{"formula": "cubic MgO2", "case": "N on the O site (N_{O}), in equilibrium with the host's decomposition products", "xc": "r2SCAN with HSE06 band edges", "formation energy with Fermi level at valence band top (charge +1) [eV]": 2.77, "formation energy with Fermi level at valence band top (charge 0) [eV]": 4.28, "formation energy with Fermi level at valence band top (charge -1) [eV]": 7.16}
{"formula": "rhombohedral RbNdS2 (10-14) on tetragonal HgCdTe2 (112) [zincblende (110)]", "xc": "r2SCAN+rVV10", "work of separation [J/m²]": 0.382, "shortest distance across [Å]": 2.59, "interface dipole [eV]": -1.05}
{"formula": "bismuth palladium indium sulfide (BiPdIn2S6)", "sg": "P2_1/m", "xc": "r2SCAN+rVV10", "remark": "elastically unstable", "density [g/cm³]": 4.96}
{"formula": "ZnGaSn2 intermetallic", "sg": "P4/mmm", "xc": "DFT-r2SCAN", "mean Bader charge (Zn) [e]": 0.04, "mean Bader charge (Ga) [e]": -0.03, "mean Bader charge (Sn) [e]": 0.00}
{"formula": "olivine-type Mg2SiS4", "xc": "DFT-r2SCAN", "electron mass (along b) [m_e]": 0.34, "electron mass (along a) [m_e]": 0.39, "electron mass (along c) [m_e]": 1.3}
{"formula": "lanthanum rhodium silicide (LaRhSi2)", "sg": "Cmcm", "xc": "DFT-r2SCAN", "percent change of axes for 1 percent of volume (a)": 0.42, "percent change of axes for 1 percent of volume (b)": 0.23, "percent change of axes for 1 percent of volume (c)": 0.35}
{"formula": "sodium silver mercury chloride (Na2Ag2HgCl6)", "sg": "C2/m", "xc": "r2SCAN+rVV10", "mean Bader basin volume (Na) [Å³]": 8.9, "mean Bader basin volume (Ag) [Å³]": 19.2, "mean Bader basin volume (Hg) [Å³]": 19.8, "mean Bader basin volume (Cl) [Å³]": 29.0}
{"formula": "Cs2TiO(P2O7)", "sg": "Pnma", "xc": "DFT-r2SCAN", "nearest neighbours (P–O) [Å]": 1.49, "nearest neighbours (Ti–O) [Å]": 1.65, "nearest neighbours (Cs–O) [Å]": 3.00}
{"formula": "VCo7", "sg": "P-6m2", "xc": "DFT-r2SCAN", "unscreened plasma energy of free electrons [eV]": 4.47, "least unscreened plasma energy over polarisations [eV]": 3.92, "lowest plasmon [eV]": 10.98, "plasmonic quality −ε1/ε2 at 633 nm": 0.09, "sunlight absorbed by an opaque piece [%]": 33, "daylight through a 10 nm film [%]": 10}
{"formula": "calcium molybdenum nitride (Ca3MoN4)", "sg": "Pmn2_1", "xc": "DFT-r2SCAN", "elastic constant (C44) [GPa]": 58.7, "elastic constant (C55) [GPa]": 62.3, "elastic constant (C66) [GPa]": 12.9}
{"formula": "Mg4WTe3O16", "sg": "C2", "case": "biaxially strained by -1% in the (001) plane", "xc": "DFT-HSE06", "lattice constant a [Å]": 9.290, "lattice constant b [Å]": 11.12, "lattice constant c [Å]": 6.690, "density [g/cm³]": 5.898, "mean distance to the nearest neighbour [Å]": 1.894, "shortest distance from Te to its first shell of neighbours [Å]": 1.832}
{"formula": "CaSn2(OH)6", "sg": "R-3", "xc": "HSE06 with spin-orbit coupling where it matters, at 300 K", "density-of-states mass of the holes in HSE06 [mₑ]": 1.84}
{"formula": "CdAlBO4", "sg": "I-4", "xc": "DFT-r2SCAN", "electron density of states mass [m_e]": 0.45, "effective density of conduction states at 300 K [per cm³]": 7.5e+18, "distance to the next conduction band [eV]": 4.87, "hole mass [m_e]": 3.9, "hole density of states mass [m_e]": 11, "effective density of valence states at 300 K [per cm³]": 9.7e+20}
{"formula": "Ag2SnTe2Se", "sg": "Cmc21", "case": "Ag vacancy", "xc": "r2SCAN+rVV10 with HSE06 band edges", "transition level above valence band (0/-1) [eV]": 0.08, "transition level below conduction band (0/-1) [eV]": 0.45}
{"formula": "Rb3Li2GaMo4O16", "sg": "I-42d", "xc": "DFT-r2SCAN", "field gradient Vzz (Li) [×10²¹ V/m²]": 0.015, "field gradient's asymmetry (Li)": 0.22, "quadrupole coupling size (Li) [MHz]": 0.015, "highest NQR line (Li) [MHz]": 0.007, "field gradient Vzz (Ga) [×10²¹ V/m²]": -1.49, "field gradient's asymmetry (Ga)": 0.00}
{"formula": "CsGeH", "sg": "P21/m", "xc": "DFT-PBEsol", "bulk modulus [GPa]": 13}
{"formula": "FeCoPt6 intermetallic", "sg": "R-3m", "case": "superlattice, 2/2 stacking", "xc": "DFT-r2SCAN", "volume [Å³/atom]": 14.6}
{"formula": "SrGe(PO4)2", "sg": "C2/c", "xc": "DFT-r2SCAN", "mean electron mass [m_e]": 0.67}
{"formula": "Ag3Sn intermetallic", "sg": "Fm-3m", "case": "(111) surface, outermost layer a half-occupied layer of Sn, subsurface Ag", "xc": "DFT-r2SCAN", "outer atoms move out from slab middle (Sn) [Å]": -0.21}
{"formula": "potassium aluminum molybdenum oxide (KAlMo2O8)", "sg": "P-3m1", "xc": "r2SCAN+rVV10", "bulk modulus [GPa]": 50}
{"formula": "La2PdCu2 intermetallic", "sg": "C2/m", "xc": "DFT-r2SCAN", "colour CIELAB (L*)": 75, "colour CIELAB (a*)": 7, "colour CIELAB (b*)": 7, "colour CIELAB (C*)": 9}
{"formula": "Mg2InSn3 intermetallic", "sg": "Cmmm", "xc": "DFT-r2SCAN", "states at Fermi level with spin-orbit coupling [per eV per atom]": 0.42}
{"formula": "NaTiGe(PO4)3", "sg": "R-3", "xc": "r2SCAN shifted to the HSE06 gap", "refractive index at 589 nm (across c)": 1.75, "refractive index at 589 nm (along c)": 1.77}
{"formula": "Cs3AuI2", "sg": "Immm", "xc": "r2SCAN+rVV10", "nearest neighbours (Cs–Au) [Å]": 3.62, "nearest neighbours (Cs–I) [Å]": 3.77}
{"formula": "LiAgHgI4", "sg": "I-4", "xc": "r2SCAN+rVV10", "energy of formation [eV/atom]": -0.60}
{"formula": "Ga4BP4Sb", "case": "(11-20)-oriented film, around 8 Å in thickness, indices relative to the ordered structure's axes, outermost P exchanged for N", "xc": "HISS", "electron affinity [eV]": 3.91}
{"formula": "BaLaS2F", "sg": "P4/nmm", "xc": "r2SCAN+rVV10", "bulk over shear modulus": 3.26, "longitudinal sound speed [km/s]": 4.14, "transverse sound speed [km/s]": 1.93, "mean sound speed [km/s]": 2.18, "Debye temperature [K]": 219, "minimum lattice thermal conductivity [W/(m K)]": 0.51}
{"formula": "YbZn2As2", "sg": "P-3m1", "xc": "r2SCAN+SOC", "remark": "The undoped crystal's own electrons and holes change the coefficient by 10 μV/K or more up to 10²¹ per cm³ at 300 K, up to 10²¹ at 600 K and up to 10²¹ at 900 K, and the second set's often at heavier doping and lower temperature too. Those values, of which some even have their sign reversed, hang on the overlap, and on giving electrons and holes the same relaxation time. r2SCAN can close a real gap. HSE06 gives these bands a gap of 0.55 eV; The holes are so heavy that they may hop rather than move in bands, which the calculation assumes", "undoped conductivity over relaxation time (300 K) [×10¹⁸ per Ω m s]": 46, "undoped conductivity over relaxation time (600 K) [×10¹⁸ per Ω m s]": 79, "undoped conductivity over relaxation time (900 K) [×10¹⁸ per Ω m s]": 110}
{"formula": "terbium molybdenum silicide (Tb2Mo3Si4)", "sg": "P2_1/c", "case": "(010) surface, outermost layer TbMo, subsurface Si", "xc": "DFT-r2SCAN", "tensile surface stress averaged over directions [N/m]": 2.1}
{"formula": "CsTlGeOS2", "sg": "C2/m", "xc": "r2SCAN+rVV10 shifted to the HSE06 gap", "onset of direct absorption at 1 per μm [eV]": 3.63, "computed onset above band gap [eV]": 0.18, "onset of direct absorption at 10 per μm [eV]": 4.06, "direct absorption at 589 nm [per μm]": 0.00, "efficiency of an ideal solar cell 0.5 μm thick by direct absorption [%]": 0.8}
{"formula": "LaNi2Al5", "sg": "Immm", "xc": "DFT-r2SCAN", "field gradient Vzz (La) [×10²¹ V/m²]": 13.4, "field gradient's asymmetry (La)": 0.02, "quadrupole coupling size (La) [MHz]": 66.6, "highest NQR line (La) [MHz]": 14.3, "field gradient Vzz (Ni) [×10²¹ V/m²]": 1.73, "field gradient's asymmetry (Ni)": 0.66}
{"formula": "Yb2Fe12P7", "sg": "P-6", "xc": "DFT-r2SCAN", "largest spin moment within a sphere [μB]": 2.88}